First-principles data

- Na2MnGeO4 [Pc], (011) surface, ending in half a plane of Na over O, from the bulk band edges: r2SCAN+U surface ionization energy 5.11 eV
- Co4B6O13 [I-43m], (100) surface, ending in half a plane of B over 2 Co, from the bulk band edges: HSE06 surface ionization energy 8.04 eV